Calculated properties

F<sub>2</sub>Ni<sub>14</sub>O<sub>13</sub> in R-3m, rhombohedral
functional: r2SCAN+U+rVV10
theoretical ΔE (lowest direct gap − fundamental gap, free-standing 1L): 0.09 eV
ionisation energy of a free-standing layer: 8.22 eV
ΔE<sub>vac</sub> across an isolated layer: 0.00 eV
theoretical ΔE<sub>g</sub> (free-standing 1L − bulk): 0.00 eV
net magnetic moment per unit area of a freestanding monolayer: 0 μB per nm²